Q: What does PBEsol give for TiFeNiAl (F-43m) (+4.5% (001) biaxial strain)?
A: The lowest ω_opt(Γ) (< 0 if imaginary) is 186.5 cm^-1.